Calculated properties

SrPdSn$_{3}$ in No. 107, (001) facet, terminated by a half layer of Sr over Sn by r2SCAN -> work function Φ 3.20 eV
Mg$_{2}$In$_{7}$ in No. 12, (11$\bar{2}$) facet by r2SCAN -> work function Φ 3.93 eV
GeB$_{4}$O$_{7}$ in No. 31 by r2SCAN -> mean atomic volume 8.3 Å³/atom
VPS$_{4}$ in No. 12 by HSE06 -> computed smallest direct gap 0.89 eV
Pd$_{8}$SnTe$_{2}$ in No. 8 by r2SCAN -> Pd 4d partial density of states at the Fermi level per eV per Pd atom 0.25, Sn 5s partial density of states at the Fermi level per eV per Sn atom 0.070, Sn 5p partial density of states at the Fermi level per eV per Sn atom 0.31, Te 5s partial density of states at the Fermi level per eV per Te atom 0.057, Te 5p partial density of states at the Fermi level per eV per Te atom 0.44
amorphous Si53Mg30Al17 oxide by r2SCAN+rVV10 (remark: a learned potential made the glass; this method failed its lab check; its conductivities tend to be low) -> thermal conductivity at 100 K from Allen-Feldman theory 0.494 W/(m K), thermal conductivity at 150 K from Allen-Feldman theory 0.709 W/(m K), thermal conductivity at 200 K from Allen-Feldman theory 0.859 W/(m K), thermal conductivity at 250 K from Allen-Feldman theory 0.965 W/(m K), thermal conductivity at 400 K from Allen-Feldman theory 1.14 W/(m K), thermal conductivity at 500 K from Allen-Feldman theory 1.20 W/(m K)
GeNb$_{2}$O$_{6}$ in No. 146 by r2SCAN + SOC -> spin-splitting energy ΔE (VB) 0.00 meV, CB spin splitting 20 meV
ZnGa15 in P-6m2 by r2SCAN -> per-atom electron population of the occupied Zn(3d) states 9.9, Zn 3d-band center vs. E$_{F}$ (occupied states) -7.82 eV, per-atom electron population of the occupied Ga(4s) states 1.2, Ga 4s-band center vs. E$_{F}$ (occupied states) -5.40 eV, per-atom electron population of the occupied Ga(4p) states 1.8, Ga 4p-band center vs. E$_{F}$ (occupied states) -4.22 eV